First-principles data

crystal	symmetry	functional	result
Nb6NiRh	Pm-3	DFT (r2SCAN)	unit cell volume (8 atoms) 133.4 Å³
Cs5AuSe2	Imm2	hybrid DFT (HSE06)	volume of the unit cell 917.3 Å³; number of formula units Z 2; volume per atom 57.33 Å³
Sn3SeS5	R3	PBE+D3(BJ)	conventional cell volume (hexagonal axes) 622.5 Å³; number of formula units Z 3
Os3RbCs2O12	R-3m	DFT (r2SCAN)	volume of the unit cell (hexagonal axes, 54 atoms) 869.4 Å³; volume per atom 16.10 Å³
CoTiSi	P-62m	DFT (r2SCAN)	volume of the unit cell 114.5 Å³; number of atoms in the cell 9
AgH	P63mc	DFT (PBEsol)	conventional cell volume 43.39 Å³; number of atoms in the cell 4
Ca4SeTe3	Cmmm	vdW-DF-cx	volume of the conventional unit cell 479.4 Å³; number of formula units Z 2
RuCo	Cmmm	PET-OMat-S (machine-learned potential)	cell volume 51.51 Å³; number of formula units Z 2